{"formula": "TiV5W2", "sg": "#139", "xc": "DFT-r2SCAN", "cell volume V (16 atoms) [Å³]": 228.5, "volume per atom [Å³]": 14.28}
{"formula": "L10 PdPt", "xc": "DFT-r2SCAN", "cell volume V (Z = 1) [Å³]": 30.20}
{"formula": "SrPdNi", "sg": "#74", "xc": "DFT-r2SCAN", "cell volume V (Z = 4) [Å³]": 221.1}
{"formula": "KSrCeBiO6", "sg": "#216", "xc": "DFT-r2SCAN", "cell volume V (40 atoms) [Å³]": 629.2}
{"formula": "NiPtGe", "sg": "#129", "xc": "DFT-r2SCAN", "cell volume V (6 atoms) [Å³]": 81.48}
{"formula": "Tl2PbNpF8", "sg": "#119", "xc": "DFT-r2SCAN", "cell volume V (24 atoms) [Å³]": 432.2}
{"formula": "Ba2BiFeS5", "sg": "#62", "xc": "PBE+U", "cell volume V (36 atoms) [Å³]": 994.7, "volume per atom [Å³]": 27.63}
{"formula": "CoAgSn4", "sg": "P4/mmm", "xc": "DFT-PBEsol", "cell volume V [Å³]": 131.7, "number of atoms in the cell": 6}
{"formula": "ordered PtGe0.5Si0.5", "sg": "#26", "xc": "PET-MAD-S 1.6 (machine-learned potential)", "cell volume V (8 atoms) [Å³]": 126.4, "volume per atom [Å³]": 15.80}
{"formula": "Mg2ScO2(PO4)", "sg": "#15", "xc": "DFT-r2SCAN", "cell volume V (40 atoms) [Å³]": 457.6, "volume per atom [Å³]": 11.44}
{"formula": "SrBiPO6", "sg": "#149", "xc": "DFT-PBEsol", "cell volume V (Z = 1) [Å³]": 120.8}
{"formula": "CoNi2Si6", "sg": "#164", "xc": "rVV10", "cell volume V (Z = 1) [Å³]": 120.3}
{"formula": "Ba2Ag2ZnO2S2", "sg": "#139", "xc": "r²SCAN+D3(BJ)", "cell volume V [Å³]": 335.0, "number of formula units Z": 2}
{"formula": "CsTi3O(PO4)(P2O7)2", "sg": "#8", "xc": "DFT-r2SCAN", "cell volume V [Å³]": 812.0, "number of atoms in the cell": 56}
{"formula": "Ni5Pt2", "sg": "#12", "xc": "DFT-r2SCAN", "cell volume V [Å³]": 168.8, "number of formula units Z": 2, "volume per atom [Å³]": 12.06}
{"formula": "YbInBi", "sg": "#129", "xc": "DFT-r2SCAN", "cell volume V [Å³]": 174.7, "number of formula units Z": 2}
{"formula": "khatyrkite (Al2Cu)", "xc": "EAM (force field)", "cell volume V [Å³]": 189.0, "number of formula units Z": 4, "volume per atom [Å³]": 15.75}
{"formula": "ZnSnAs2", "sg": "R3m", "xc": "DFT (LDA)", "cell volume V (hexagonal axes) [Å³]": 290.9, "number of atoms in the cell": 12}
{"formula": "Y2Sc4Sn3O2", "sg": "#139", "xc": "DFT-r2SCAN", "cell volume V [Å³]": 464.6, "number of formula units Z": 2}
{"formula": "SnPb3Si", "sg": "#160", "xc": "DFT-PBE", "cell volume V (hexagonal axes, 30 atoms) [Å³]": 1103}
{"formula": "Ti5MoC3N3", "sg": "#156", "xc": "PET-MAD-S 1.6 (machine-learned potential)", "cell volume V [Å³]": 119.0, "number of formula units Z": 1}
{"formula": "RuPt", "sg": "#221", "xc": "MS2", "cell volume V [Å³]": 28.96, "number of atoms in the cell": 2}
{"formula": "HfTiF8", "sg": "#38", "xc": "rev-vdW-DF2", "cell volume V [Å³]": 255.0, "number of formula units Z": 2}
{"formula": "NbVMoSi2", "sg": "#65", "xc": "DFT-PBEsol", "cell volume V (20 atoms) [Å³]": 284.5}